Computed values

With r2SCAN+U, we obtain for BaCoF6Sr (space group P-31c, no. 163) (remark: has imaginary modes; without LO-TO splitting) a highest zone-center phonon of 420 cm-1. With r2SCAN, we obtain for F5PdY (space group P-1, no. 2) (remark: without LO-TO splitting) a highest zone-center phonon of 568 cm-1.